Calculated properties

AgYSr<sub>2</sub>Se<sub>4</sub> (No. 10) by DFT-PBEsol => cell volume V (8 atoms) 209.7 Å³